Compound, Space group, Functional, Result
Sc5Al2N7, R-3m, PET-MAD-S 1.6 (machine-learned potential), unit cell volume (hexagonal axes) 436.6 Å³; number of formula units Z 3; volume per atom 10.39 Å³
MgZnCdSeTe2, C2, PET-OMat-S (machine-learned potential), unit cell volume 742.5 Å³; number of formula units Z 4
ZnCdSn2P2As2, C2, r2SCAN meta-GGA, unit cell volume 405.7 Å³; number of formula units Z 2
BaMg2P2, I4/mmm, GGA-PBEsol, unit cell volume (Z = 2) 232.8 Å³
Y2Sc2Tl2O, I4/mmm, HSE06 hybrid DFT, unit cell volume (Z = 2) 311.5 Å³
Si2GeO6, C222, GGA-PBEsol, unit cell volume 263.8 Å³; number of atoms in the cell 18
Cu3Hg3Be3Al2BTe12, I-4, r2SCAN meta-GGA, unit cell volume (48 atoms) 1295 Å³
La2Bi2O4I3Br, I4mm, r²SCAN+D3(BJ), unit cell volume 594.0 Å³; number of formula units Z 2; volume per atom 24.75 Å³
K4AuHCl2, P2/m, PBEsol+D3, unit cell volume (Z = 1) 238.0 Å³; volume per atom 29.75 Å³
CdHg4SeTe4, R3m, optB88-vdW, unit cell volume (hexagonal axes) 1082 Å³; number of formula units Z 3; volume per atom 36.06 Å³
K2Ti2O5, C2/m, r²SCAN+rVV10, unit cell volume (18 atoms) 276.1 Å³
IrPd2Al2Bi, P4/nmm, r2SCAN meta-GGA, unit cell volume (12 atoms) 206.3 Å³
Ga3Al3As4Sb2, Cm, r2SCAN meta-GGA, unit cell volume (Z = 2) 597.3 Å³; volume per atom 24.89 Å³
Ga6PNAs4, Pmm2, PET-OMat-S (machine-learned potential), unit cell volume 250.8 Å³; number of formula units Z 1; volume per atom 20.90 Å³
MgCdZn2S4, Pc, r2SCAN meta-GGA, unit cell volume (16 atoms) 347.0 Å³; volume per atom 21.69 Å³
LiNiAlO4, P4_122, r²SCAN+U, unit cell volume 250.9 Å³; number of atoms in the cell 28